Calculated properties

r2SCAN gives Ta3N4 (P21/m) a volume of the conventional unit cell of 144.2 Å³, a number of formula units Z of 2 and a volume per atom of 10.30 Å³. SevenNet-l3i5 (machine-learned potential) predicts that PtGaSi (P4/nmm) has a unit cell volume (6 atoms) of 102.6 Å³. PBE gives Ba2TiVO6 (P4/mmm) a volume of the conventional unit cell of 127.1 Å³ and a number of formula units Z of 1. r2SCAN gives Be2GeSiN4 (I-4) a conventional cell volume of 140.0 Å³ and a number of formula units Z of 2. r2SCAN gives TlAg2BiCl6 (R-3) a unit cell volume (hexagonal axes, 30 atoms) of 936.7 Å³. r2SCAN gives ZrNbAlC (P-3m1) a cell volume (Z = 2) of 127.5 Å³. r2SCAN gives AlTi2N3 (R3m) a volume of the conventional unit cell (hexagonal axes, 36 atoms) of 366.8 Å³. PET-OMAD-S (machine-learned potential) predicts that TiSn2 (I4/mmm) has a cell volume (6 atoms) of 123.0 Å³. WC gives HfTaNbSi6 (P2) a unit-cell volume of 134.1 Å³, a number of atoms in the cell of 9 and a volume per atom of 14.90 Å³. HSE06 predicts that CdBe3SeTe3 (Amm2) has a unit cell volume of 382.9 Å³ and a number of formula units Z of 2. SCAN+rVV10 predicts that Sc2SiO (R-3m) has a conventional cell volume (hexagonal axes) of 175.1 Å³ and a number of atoms in the cell of 12. HSE06 predicts that Cd3MgSSe3 (Pm) has a volume of the conventional unit cell of 218.9 Å³ and a number of formula units Z of 1. r2SCAN predicts that Sc5Ni4Zn (P4/mmm) has a cell volume V of 161.6 Å³ and a number of formula units Z of 1. PBEsol predicts that Ti7FeN2 (Fm-3m) (remark: not the ground state) has a cell volume (Z = 4) of 542.1 Å³ and a volume per atom of 13.55 Å³. r2SCAN gives NbVC2 (R-3m) a unit cell volume (hexagonal axes, Z = 3) of 121.3 Å³. r2SCAN gives double perovskite NaLa2IrO6 a unit cell volume of 267.6 Å³, a number of atoms in the cell of 20 and a volume per atom of 13.38 Å³. r²SCAN+rVV10 gives RbN3 (P4/mmm) a conventional cell volume of 75.64 Å³ and a number of formula units Z of 1. revPBE+D3 gives rock-salt TiC (Fm-3m) a unit cell volume of 77.84 Å³ and a number of atoms in the cell of 8. rSCAN predicts that Al3PAs2 (P3m1) has a volume of the unit cell of 132.1 Å³ and a number of formula units Z of 1. rev-vdW-DF2 gives ZrSn2S4Se2 (Cm) a unit cell volume (18 atoms) of 438.2 Å³ and a volume per atom of 24.34 Å³. BLYP+D3(BJ) gives Hg8SeTe7 (P-4m2) a unit cell volume of 536.3 Å³ and a number of atoms in the cell of 16. r2SCAN predicts that Li2HgZnCl6 (R3) has a unit cell volume (hexagonal axes, 30 atoms) of 621.9 Å³. PET-OMAD-S (machine-learned potential) predicts that Ti8C5 (R-3m) has a conventional cell volume (hexagonal axes, 39 atoms) of 470.3 Å³ and a volume per atom of 12.06 Å³. r2SCAN gives BiSbO4 (I41/a) a unit cell volume (24 atoms) of 327.0 Å³ and a volume per atom of 13.62 Å³. PET-OMAD-S (machine-learned potential) predicts that SnGe2 (C2/m) has a volume of the conventional unit cell (Z = 4) of 318.1 Å³. PBEsol gives Pd3NiZn2 (P4/mmm) a unit cell volume of 80.02 Å³ and a number of formula units Z of 1. r2SCAN predicts that MgPb3Se2Te2 (Cmmm) has a volume of the conventional unit cell (16 atoms) of 482.3 Å³. PET-OMat-S (machine-learned potential) gives MgY2Ge2 (P4/mbm) a cell volume (Z = 2) of 224.9 Å³. r2SCAN predicts that Ta2Nb3N5 (C2/m) has a unit cell volume of 215.4 Å³ and a number of formula units Z of 2. r2SCAN predicts that ThMoB4 (Cmmm) has a cell volume V (24 atoms) of 273.4 Å³. r2SCAN predicts that NiRuGa2 (P4/mmm) has a volume of the conventional unit cell (Z = 1) of 51.04 Å³ and a volume per atom of 12.76 Å³. r²SCANh gives SrMg8Hg3Zn4S16 (I-4m2) a unit cell volume (Z = 2) of 1473 Å³.